{"compound": "C14H10N4O6Zn", "space_group": "P-1", "method": "r²SCAN+rVV10", "band-gap shift per unit pressure [meV/GPa]": -58.1, "calculated derivative of the band gap with respect to ln V [eV]": 0.75, "calculated direct-gap volume deformation potential aV [eV]": 0.71, "B [GPa]": 12.8}
{"compound": "Ca2NI", "space_group": "P63/mmc", "method": "r²SCAN", "band-gap shift per unit pressure [meV/GPa]": -11.7, "calculated derivative of the band gap with respect to ln V [eV]": 0.64, "calculated direct-gap volume deformation potential aV [eV]": 0.92, "B [GPa]": 55.1}
{"compound": "NaH2As3O9", "space_group": "P-1", "method": "r²SCAN", "band-gap shift per unit pressure [meV/GPa]": 47.0, "calculated derivative of the band gap with respect to ln V [eV]": -1.88, "calculated direct-gap volume deformation potential aV [eV]": -1.89, "B [GPa]": 40.0}
{"compound": "K2Ca2(CO3)3", "space_group": "R3", "method": "r²SCAN", "band-gap shift per unit pressure [meV/GPa]": 110, "calculated derivative of the band gap with respect to ln V [eV]": -5.53, "calculated direct-gap volume deformation potential aV [eV]": -5.53, "B [GPa]": 50.1}
{"compound": "NiP3O9", "space_group": "Pbcm", "method": "r²SCAN+U", "band-gap shift per unit pressure [meV/GPa]": 43.7, "calculated derivative of the band gap with respect to ln V [eV]": -2.20, "calculated direct-gap volume deformation potential aV [eV]": -1.99, "logarithmic derivative of the magnetic moment with respect to volume": 1.55, "B [GPa]": 50.4}
{"compound": "Co3(SeO3)3·H2O", "space_group": "P-1", "method": "r²SCAN+U", "band-gap shift per unit pressure [meV/GPa]": -40.8, "calculated derivative of the band gap with respect to ln V [eV]": 1.56, "calculated direct-gap volume deformation potential aV [eV]": 1.31, "logarithmic derivative of the magnetic moment with respect to volume": 0.02, "B [GPa]": 38.3}
{"compound": "perovskite PrRuO3", "method": "r²SCAN", "remark": "4f levels left out; 4f moments left out", "band-gap shift per unit pressure [meV/GPa]": -9.7, "calculated derivative of the band gap with respect to ln V [eV]": 1.90, "calculated direct-gap volume deformation potential aV [eV]": 1.76, "logarithmic derivative of the magnetic moment with respect to volume": 0.68, "B [GPa]": 195}
{"compound": "tribarium silicate", "space_group": "I4/mcm", "method": "r²SCAN", "band-gap shift per unit pressure [meV/GPa]": -25.4, "calculated derivative of the band gap with respect to ln V [eV]": 2.11, "calculated direct-gap volume deformation potential aV [eV]": 2.09, "B [GPa]": 83.1}
{"compound": "YMgTiS4", "space_group": "Imma", "method": "r²SCAN", "band-gap shift per unit pressure [meV/GPa]": -37.0, "calculated derivative of the band gap with respect to ln V [eV]": 2.65, "calculated direct-gap volume deformation potential aV [eV]": 1.64, "logarithmic derivative of the magnetic moment with respect to volume": 0.55, "B [GPa]": 71.5}
{"compound": "Sb4O7", "space_group": "P-1", "method": "r²SCAN", "band-gap shift per unit pressure [meV/GPa]": -38.0, "calculated derivative of the band gap with respect to ln V [eV]": 1.70, "calculated direct-gap volume deformation potential aV [eV]": 1.29, "B [GPa]": 44.8}
{"compound": "AgHg2AlS4", "space_group": "I-42m", "method": "r²SCAN", "band-gap shift per unit pressure [meV/GPa]": 42.4, "calculated derivative of the band gap with respect to ln V [eV]": -2.69, "calculated direct-gap volume deformation potential aV [eV]": -2.47, "B [GPa]": 63.4}
{"compound": "BaBi2O4", "space_group": "R-3m", "method": "r²SCAN+rVV10", "band-gap shift per unit pressure [meV/GPa]": -51.4, "calculated derivative of the band gap with respect to ln V [eV]": 2.60, "calculated direct-gap volume deformation potential aV [eV]": 3.30, "B [GPa]": 50.5}
{"compound": "C10H8N2S", "space_group": "P-1", "method": "r²SCAN+rVV10", "band-gap shift per unit pressure [meV/GPa]": -130, "calculated derivative of the band gap with respect to ln V [eV]": 1.58, "calculated direct-gap volume deformation potential aV [eV]": 0.99, "B [GPa]": 12.2}
{"compound": "half-Heusler HfCoSb", "method": "r²SCAN", "band-gap shift per unit pressure [meV/GPa]": 4.7, "calculated derivative of the band gap with respect to ln V [eV]": -0.72, "calculated direct-gap volume deformation potential aV [eV]": -2.59, "B [GPa]": 153}
{"compound": "AgMg2WO6", "space_group": "P1", "method": "r²SCAN", "band-gap shift per unit pressure [meV/GPa]": -18.4, "calculated derivative of the band gap with respect to ln V [eV]": 2.36, "calculated direct-gap volume deformation potential aV [eV]": 2.36, "logarithmic derivative of the magnetic moment with respect to volume": 0.16, "B [GPa]": 128}
{"compound": "CaIn2SnO6", "space_group": "R3", "method": "r²SCAN", "band-gap shift per unit pressure [meV/GPa]": 40.0, "calculated derivative of the band gap with respect to ln V [eV]": -6.23, "calculated direct-gap volume deformation potential aV [eV]": -6.16, "B [GPa]": 156}
{"compound": "Lu4(Te4O10)(SO4)4", "space_group": "P-1", "method": "r²SCAN", "band-gap shift per unit pressure [meV/GPa]": -94.8, "calculated derivative of the band gap with respect to ln V [eV]": 2.59, "calculated direct-gap volume deformation potential aV [eV]": 2.51, "B [GPa]": 27.3}
{"compound": "YAlF6", "space_group": "Fm-3m", "method": "r²SCAN", "band-gap shift per unit pressure [meV/GPa]": 33.7, "calculated derivative of the band gap with respect to ln V [eV]": -3.38, "calculated direct-gap volume deformation potential aV [eV]": -3.38, "B [GPa]": 100}
{"compound": "Y6CrO12", "space_group": "R-3", "method": "r²SCAN", "band-gap shift per unit pressure [meV/GPa]": -13.9, "calculated derivative of the band gap with respect to ln V [eV]": 2.15, "calculated direct-gap volume deformation potential aV [eV]": 1.56, "B [GPa]": 155}
{"compound": "elpasolite-type K2LiFeF6", "method": "r²SCAN+U", "band-gap shift per unit pressure [meV/GPa]": -12.1, "calculated derivative of the band gap with respect to ln V [eV]": 0.66, "calculated direct-gap volume deformation potential aV [eV]": 0.67, "logarithmic derivative of the magnetic moment with respect to volume": 0.00, "B [GPa]": 54.8}
{"compound": "Sr3La4O9", "space_group": "R3", "method": "r²SCAN", "band-gap shift per unit pressure [meV/GPa]": 21.5, "calculated derivative of the band gap with respect to ln V [eV]": -2.08, "calculated direct-gap volume deformation potential aV [eV]": -2.08, "B [GPa]": 97.0}
{"compound": "Ca3AlP3", "space_group": "P21/c", "method": "r²SCAN", "band-gap shift per unit pressure [meV/GPa]": -49.4, "calculated derivative of the band gap with respect to ln V [eV]": 2.68, "calculated direct-gap volume deformation potential aV [eV]": 2.68, "B [GPa]": 54.2}
{"compound": "Ag3GeP7", "space_group": "P21/m", "method": "r²SCAN", "band-gap shift per unit pressure [meV/GPa]": -10.5, "calculated derivative of the band gap with respect to ln V [eV]": 0.79, "calculated direct-gap volume deformation potential aV [eV]": 0.74, "B [GPa]": 75.5}
{"compound": "YMoN3", "space_group": "P21/m", "method": "r²SCAN", "band-gap shift per unit pressure [meV/GPa]": 11.1, "calculated derivative of the band gap with respect to ln V [eV]": -1.45, "calculated direct-gap volume deformation potential aV [eV]": -2.25, "B [GPa]": 131}